* BaTiSi3O9(0001) on Ge(111): r2SCAN+rVV10 interfacial work of separation 2.64 J m⁻², smallest cross-interface atomic separation 1.80 angstrom, dipole potential step across the interface 2.36 eV
* Cu3CdTi4O12 (copper cadmium titanium oxide) (Im-3): r2SCAN+U calculated band gap 1.90 eV
* Mo2Se3S (P3m1), substitutional Nb on the Mo site, site 1a at 0 0 0: r2SCAN+rVV10 with HSE06 band edges (0/-1) level relative to the valence band maximum 0.09 eV, (0/-1) level's depth below the conduction band minimum 1.13 eV
* intermetallic MgHfIrZn (F-43m): r²SCAN absorption cross section per particle volume (C_abs/V) for a small sphere immersed in water, 400 to 700 nm 13 μm²/μm³, absorption cross section per particle volume (C_abs/V) for a small sphere immersed in water, 700 to 1350 nm 6.9 μm²/μm³
* SrMgZn2In (Imm2): r²SCAN imaginary dielectric function ε_2 (interband only) at 3 eV 10, imaginary dielectric function ε_2 (interband only) at 5 eV 3.6
* RhAsP(001) surface (P21/c), 11.0 Å film: HSE06 WF 4.99 eV
* La2Zr2O7 (lanthanum zirconium oxide) (Fd-3m): r²SCAN 11 component of the elastic stiffness tensor in Voigt notation 282 GPa, 12 component of the elastic stiffness tensor in Voigt notation 114 GPa, 44 component of the elastic stiffness tensor in Voigt notation 93.1 GPa
* ZrHfSSe3 (Cm): mBEEF directionally averaged hole effective mass (harmonic mean) 0.313 m0
* Sr2Si5N8 (Cc): r2SCAN+rVV10 B_0 176 GPa
* Sc2TeS (R3m): r²SCAN elastic shear modulus 54.8 GPa, tensile modulus 136 GPa, Poisson ratio 0.24, calculated density 4.91 g/cm^3, bulk modulus under hydrostatic loading 85.5 GPa, universal anisotropic index 0.17
* MgB9N (R-3m), substitutional Co on the B site: the study of a defect (r2SCAN, along one configuration coordinate) defect emission linewidth (FWHM) at T = 300 K 0.40 eV, Huang-Rhys factor of the defect 5.4
* intermetallic BaPdMnGa (R3m): r²SCAN elastic tensor component C12 43.36 GPa, elastic tensor component C13 17.00 GPa, elastic tensor component C33 74.19 GPa, elastic tensor component C44 7.39 GPa, largest local magnetic moment (spin contribution) 4.075 μB, ν_H 0.321